{"formula": "AlCsSiO₄", "sg": "#159", "xc": "r²SCAN", "net moment [μB/formula unit]": 0.00}
{"formula": "Cu2InAlS4", "sg": "I-4", "xc": "r2SCANh", "net moment per formula unit [μB]": 0.00}
{"formula": "CdMg₆O₇", "sg": "#166", "xc": "r²SCAN", "magnetic moment [μB per formula unit]": 0.00}
{"formula": "VSr₈Ge₂O₁₄", "sg": "#5", "xc": "r²SCAN", "remark": "another spin order may be lower", "net moment [μB/formula unit]": 1.0}
{"formula": "ZrPt₂Ce₈O₂₀", "sg": "#1", "xc": "r2SCAN+U", "total magnetic moment per formula unit [μB]": 0.00}
{"formula": "zircon-type VLuO₄", "sg": "#141", "xc": "PBE", "net magnetic moment [μB per formula unit]": 0.00}
{"formula": "Cu2CrO5", "sg": "C2/c", "xc": "r²SCAN", "total magnetic moment [μB/formula unit]": 0.00}
{"formula": "EuF₃", "sg": "#62", "xc": "HSEsol", "total spin moment [μB/formula unit]": 6.0}
{"formula": "Mn2STe", "sg": "P3m1", "xc": "optB88-vdW", "net magnetic moment [μB/formula unit]": 0.00}
{"formula": "Cr₄TiC₅", "sg": "#166", "xc": "rev-vdW-DF2", "remark": "another spin order may be lower", "net magnetic moment [μB per formula unit]": 4.16}
{"formula": "NpGaCaCl₆", "sg": "#163", "xc": "r2SCAN+rVV10", "magnetic moment [μB per formula unit]": 4.00}
{"formula": "MgS", "sg": "#223", "xc": "PBE", "magnetic moment per formula unit [μB]": 0.00}
{"formula": "Ni₃Mg₂P", "sg": "#166", "xc": "r²SCAN", "magnetic moment [μB/formula unit]": 0.00}
{"formula": "SrBi2O4", "sg": "C2/m", "xc": "r2SCAN+rVV10", "total spin moment [μB/formula unit]": 0.00}
{"formula": "Sc3Ni2Ge3", "sg": "Cmcm", "xc": "PBE", "net magnetic moment [μB per formula unit]": 0.00}
{"formula": "Cr2As", "sg": "P4/nmm", "xc": "OFR2", "remark": "doubtful; other calculations of this phase find no net moment", "net magnetic moment per formula unit [μB]": 0.63}
{"formula": "Pd6ZnBi", "sg": "P4/mmm", "xc": "r²SCAN", "total spin moment [μB per formula unit]": 0.00}
{"formula": "Te2Se", "sg": "P2/c", "xc": "r²SCAN", "net magnetic moment [μB per formula unit]": 0.00}
{"formula": "PtTiSe₂Te₂", "sg": "#164", "xc": "WC", "magnetic moment per formula unit [μB]": 0.28}
{"formula": "CrPtZnO₃", "sg": "#156", "xc": "r2SCAN+U", "remark": "the magnetic order is undecided", "total spin moment [μB/formula unit]": 0.27}
{"formula": "Co₅Rh", "sg": "#189", "xc": "HSE06", "remark": "doubtful: it relaxed to a cell whose proportions differ from the given one's by over 8%; another spin order may be lower", "magnetic moment [μB/formula unit]": 10.47}
{"formula": "SrP₃", "sg": "#12", "xc": "r2SCAN+rVV10", "magnetic moment per formula unit [μB]": 0.00}
{"formula": "FeMnCsO₆", "sg": "#162", "xc": "PBEsol", "remark": "not the ground state; doubtful", "magnetic moment per formula unit [μB]": 2.97}
{"formula": "Ni₅Ca", "sg": "#191", "xc": "r²SCAN", "total magnetic moment [μB/formula unit]": 2.59}